Computed values

Q: What does r²SCAN give for CrSr₂Li₃N₄ (No. 15)?
A: The density ρ is 4.04 g/cm^3, the energy above the convex hull of competing phases is 14 meV per atom and the atomisation energy per atom is 3.96 eV atom⁻¹.